Compound & Symmetry & Theory & Result \\
\hline
NaBiSn2Br8 & P2/m & r2SCAN shifted to the HSE06 gap+SOC & n_∞ 2.33; high-frequency relative permittivity 5.44; refractive index at 589 nm 2.92; Δn (long-wavelength limit) 0.086; refractive-index anisotropy at 589 nm 0.557; direct absorption edge (α = 1 μm⁻¹) 1.98 eV \\
sodium cobalt chromium oxide (Na3CoCr3O8) & R-3m & r2SCAN+U shifted to the HSE06 gap & n_∞ 2.17; high-frequency relative permittivity 4.69; refractive index at 589 nm 2.44; Δn (long-wavelength limit) 0.358; refractive-index anisotropy at 589 nm 0.557; direct absorption edge (α = 1 μm⁻¹) 2.17 eV \\
Na2PbV2O7 & R32 & r2SCAN shifted to the HSE06 gap & n_∞ 1.84; high-frequency relative permittivity 3.39; refractive index at 589 nm 1.90; Δn (long-wavelength limit) 0.052; refractive-index anisotropy at 589 nm 0.054; ν_d 20 \\
lithium samarium holmium sulfide (Li3SmHo2S6) & C2/m & r2SCAN shifted to the HSE06 gap & n_∞ 2.33; high-frequency relative permittivity 5.43; refractive index at 589 nm 2.45; Δn (long-wavelength limit) 0.099; refractive-index anisotropy at 589 nm 0.120; ν_d 15 \\
SrB2Se6 & Cmce & r2SCAN+rVV10 shifted to the HSE06 gap & n_∞ 2.44; high-frequency relative permittivity 5.96; refractive index at 589 nm 2.62; Δn (long-wavelength limit) 0.247; refractive-index anisotropy at 589 nm 0.311; direct absorption edge (α = 1 μm⁻¹) 2.87 eV \\
Mg2Sn2As3P & C2 & r2SCAN+rVV10 shifted to the HSE06 gap & n_∞ 3.03; high-frequency relative permittivity 9.17; refractive index at 589 nm 3.62; Δn (long-wavelength limit) 0.047; refractive-index anisotropy at 589 nm 0.089; direct absorption edge (α = 1 μm⁻¹) 1.61 eV \\
thallium nickel cobalt fluoride (Tl3Ni2CoF9) & P-3m1 & r2SCAN+U shifted to the HSE06 gap & n_∞ 1.83; high-frequency relative permittivity 3.37; refractive index at 589 nm 1.87; Δn (long-wavelength limit) 0.000; refractive-index anisotropy at 589 nm 0.001; ν_d 34 \\
potassium yttrium titanium sulfide (K2Y2TiS6) & C2/m & r2SCAN+rVV10 shifted to the HSE06 gap & n_∞ 2.34; high-frequency relative permittivity 5.46; refractive index at 589 nm 2.60; Δn (long-wavelength limit) 0.229; refractive-index anisotropy at 589 nm 0.395; direct absorption edge (α = 1 μm⁻¹) 2.52 eV \\
K3DySi2O7 & P6_3/mcm & r2SCAN shifted to the HSE06 gap & n_∞ 1.61; high-frequency relative permittivity 2.59; refractive index at 589 nm 1.62; Δn (long-wavelength limit) 0.001; refractive-index anisotropy at 589 nm 0.001; ν_d 62 \\
barium cerium zinc sulfide (BaCe2ZnS5) & I4/mcm & r2SCAN shifted to the HSE06 gap & n_∞ 2.38; high-frequency relative permittivity 5.65; refractive index at 589 nm 2.52; Δn (long-wavelength limit) 0.071; refractive-index anisotropy at 589 nm 0.168; direct absorption edge (α = 1 μm⁻¹) 2.28 eV \\
Sr3(BH4)3(BO3) & Cmc2_1 & r2SCAN shifted to the HSE06 gap & n_∞ 1.62; high-frequency relative permittivity 2.62; refractive index at 589 nm 1.63; Δn (long-wavelength limit) 0.015; refractive-index anisotropy at 589 nm 0.016; ν_d 54 \\
BaEu(OH)2Cl2 & P3m1 & r2SCAN shifted to the HSE06 gap & n_∞ 1.68; high-frequency relative permittivity 2.82; refractive index at 589 nm 1.72; Δn (long-wavelength limit) 0.007; refractive-index anisotropy at 589 nm 0.010; direct absorption edge (α = 1 μm⁻¹) 3.15 eV \\
Rb2TiSe2S & P-1 & r2SCAN+rVV10 shifted to the HSE06 gap & n_∞ 2.09; high-frequency relative permittivity 4.37; refractive index at 589 nm 2.28; Δn (long-wavelength limit) 0.267; refractive-index anisotropy at 589 nm 0.348; direct absorption edge (α = 1 μm⁻¹) 2.30 eV \\
rubidium lithium thorium chloride (RbLiThCl6) & P-31c & r2SCAN+rVV10 shifted to the HSE06 gap & n_∞ 1.63; high-frequency relative permittivity 2.66; refractive index at 589 nm 1.65; Δn (long-wavelength limit) 0.013; refractive-index anisotropy at 589 nm 0.014; ν_d 46 \\
EuPO4 & P2_1/c & r2SCAN shifted to the HSE06 gap & n_∞ 1.91; high-frequency relative permittivity 3.65; refractive index at 589 nm 2.02; Δn (long-wavelength limit) 0.114; refractive-index anisotropy at 589 nm 0.160; ν_d 6.8 \\
C8H24Cl2CuN4O8 & P-1 & r2SCAN+rVV10 shifted to the HSE06 gap & n_∞ 1.57; high-frequency relative permittivity 2.48; refractive index at 589 nm 1.59; Δn (long-wavelength limit) 0.042; refractive-index anisotropy at 589 nm 0.049; ν_d 69 \\
barium manganese oxide (Ba6Mn5O15) & R32 & r2SCAN+U shifted to the HSE06 gap & n_∞ 2.14; high-frequency relative permittivity 4.57; refractive index at 589 nm 2.22; Δn (long-wavelength limit) 0.150; refractive-index anisotropy at 589 nm 0.188; ν_d 18 \\
barium silver telluride (BaAg2Te2) & Pnma & r2SCAN+rVV10 shifted to the HSE06 gap & n_∞ 2.97; high-frequency relative permittivity 8.81; refractive index at 589 nm 3.53; Δn (long-wavelength limit) 0.144; refractive-index anisotropy at 589 nm 0.613; direct absorption edge (α = 1 μm⁻¹) 1.52 eV \\
CaTmAgTe3 & P21/m & r2SCAN+rVV10 shifted to the HSE06 gap & n_∞ 2.90; high-frequency relative permittivity 8.41; refractive index at 589 nm 3.34; Δn (long-wavelength limit) 0.065; refractive-index anisotropy at 589 nm 0.185; direct absorption edge (α = 1 μm⁻¹) 1.78 eV \\
Cs2TcClF5 & I4mm & r2SCAN shifted to the HSE06 gap & n_∞ 1.58; high-frequency relative permittivity 2.49; refractive index at 589 nm 1.59; Δn (long-wavelength limit) 0.058; refractive-index anisotropy at 589 nm 0.065; ν_d 51 \\
Zr2ON2 & P1 & r2SCAN shifted to the HSE06 gap & n_∞ 2.56; high-frequency relative permittivity 6.57; refractive index at 589 nm 2.69; Δn (long-wavelength limit) 0.041; refractive-index anisotropy at 589 nm 0.054; ν_d 16 \\
C10H2N4O8Pb3 & C2/c & r2SCAN+rVV10 shifted to the HSE06 gap & n_∞ 1.92; high-frequency relative permittivity 3.69; refractive index at 589 nm 1.98; Δn (long-wavelength limit) 0.129; refractive-index anisotropy at 589 nm 0.139; ν_d 23 \\
NH4BePO4 & Pna2_1 & r2SCAN shifted to the HSE06 gap & n_∞ 1.56; high-frequency relative permittivity 2.42; refractive index at 589 nm 1.57; Δn (long-wavelength limit) 0.018; refractive-index anisotropy at 589 nm 0.018; ν_d 91 \\
C5H6N2O2S & P-1 & r2SCAN+rVV10 shifted to the HSE06 gap & n_∞ 1.76; high-frequency relative permittivity 3.08; refractive index at 589 nm 1.79; Δn (long-wavelength limit) 0.309; refractive-index anisotropy at 589 nm 0.346; ν_d 28 \\
rubidium strontium lead sulfide (Rb2SrPb2S4) & C2/m & r2SCAN+rVV10 shifted to the HSE06 gap & n_∞ 2.37; high-frequency relative permittivity 5.60; refractive index at 589 nm 2.64; Δn (long-wavelength limit) 0.173; refractive-index anisotropy at 589 nm 0.307; direct absorption edge (α = 1 μm⁻¹) 2.07 eV \\
Na3Tl3FeO8 & C2/m & r2SCAN shifted to the HSE06 gap & n_∞ 2.16; high-frequency relative permittivity 4.66; refractive index at 589 nm 2.29; Δn (long-wavelength limit) 0.350; refractive-index anisotropy at 589 nm 0.431; direct absorption edge (α = 1 μm⁻¹) 2.85 eV \\
potassium rhodium iridium sulfide (K4Rh3IrS8) & R-3m & r2SCAN shifted to the HSE06 gap & n_∞ 2.82; high-frequency relative permittivity 7.95; refractive index at 589 nm 3.27; Δn (long-wavelength limit) 0.574; refractive-index anisotropy at 589 nm 0.777; direct absorption edge (α = 1 μm⁻¹) 2.19 eV \\
Tl2PtI4Br2 & C2/m & r2SCAN+rVV10 shifted to the HSE06 gap & n_∞ 2.64; high-frequency relative permittivity 6.96; refractive index at 589 nm 3.28; Δn (long-wavelength limit) 0.184; refractive-index anisotropy at 589 nm 0.461; direct absorption edge (α = 1 μm⁻¹) 1.80 eV \\
potassium erbium sulfide (KErS2) & R-3m & r2SCAN+rVV10 shifted to the HSE06 gap & n_∞ 2.15; high-frequency relative permittivity 4.61; refractive index at 589 nm 2.24; Δn (long-wavelength limit) 0.096; refractive-index anisotropy at 589 nm 0.119; ν_d 17 \\
YNi2SbO6 & R3 & r2SCAN+U shifted to the HSE06 gap & n_∞ 1.99; high-frequency relative permittivity 3.96; refractive index at 589 nm 2.03; Δn (long-wavelength limit) 0.025; refractive-index anisotropy at 589 nm 0.026; ν_d 34 \\
lithium silver iodide (Li2AgI3) & Cc & r2SCAN+rVV10 shifted to the HSE06 gap & n_∞ 1.91; high-frequency relative permittivity 3.66; refractive index at 589 nm 1.97; Δn (long-wavelength limit) 0.003; refractive-index anisotropy at 589 nm 0.004; ν_d 23 \\
HfNAt & Pmmn & r2SCAN+rVV10 shifted to the HSE06 gap & n_∞ 2.52; high-frequency relative permittivity 6.36; refractive index at 589 nm 2.70; Δn (long-wavelength limit) 0.336; refractive-index anisotropy at 589 nm 0.430; direct absorption edge (α = 1 μm⁻¹) 2.51 eV \\